Calculated properties

We ran r2SCAN+rVV10 on Al9InMg5Te20 in I-4, #82 and found that its cell volume V is 2267 Å³ and its number of formula units Z is 2.
We ran GGA-PBEsol on BiK2SSe3Y in Pm, #6 and found that its volume of the conventional unit cell is 225.5 Å³ and its number of atoms in the cell is 8.
When EuHfO3 in R-3c is calculated with GGA-PBE, the conventional cell volume (hexagonal axes, Z = 6) is 416.1 Å³.
We ran HISS on BCaCu2Zn2 in P4/mmm, #123 and found that its unit cell volume is 91.86 Å³, its number of atoms in the cell is 6 and its volume per atom is 15.31 Å³.
We ran GGA-PBE on lithiophilite (LMP) and found that its conventional cell volume is 309.5 Å³, its number of formula units Z is 4 and its volume per atom is 11.05 Å³.
We ran r2SCAN+rVV10 on CuHfTaTe5 in C2/m, #12 and found that its unit cell volume (32 atoms) is 913.3 Å³.
We ran BEEF-vdW on Sr2ZnCdO2Te2 in Cm and found that its volume of the unit cell (16 atoms) is 422.6 Å³.
We ran optPBE-vdW on TiHfMoSi6 in P2 and found that its unit cell volume is 133.9 Å³ and its number of formula units Z is 1.
When Au2V in C2/m, #12 is calculated with PET-OMAD-S (machine-learned potential), the unit-cell volume is 186.3 Å³, the number of atoms in the cell is 12 and the volume per atom is 15.53 Å³.
We ran r²SCAN on Fe5La2Ni12 in R-3m, #166 and found that its unit-cell volume (hexagonal axes) is 757.0 Å³, its number of formula units Z is 3 and its volume per atom is 13.28 Å³.
We ran r2SCAN+D3 on Mn7SiO12 in I41/acd (remark: D3 may have made this false) and found that its unit cell volume is 1675 Å³ and its number of atoms in the cell is 160.
We ran GGA-PBE on CsCl-type AuMg and found that its volume of the conventional unit cell (Z = 1) is 36.02 Å³.